DFT results

[MACE-MPA-0 (machine-learned potential)] monoclinic Cr3MoAs4 (No. 10) (remark: doubtful: it relaxed to a cell whose proportions differ from the given one's by over 8%): volume of the conventional unit cell = 129.3 Å³, number of atoms in the cell = 8, volume per atom = 16.16 Å³
[SevenNet-l3i5 (machine-learned potential)] zinc-blende BeS (F-43m): volume of the conventional unit cell = 115.9 Å³, number of formula units Z = 4, volume per atom = 14.48 Å³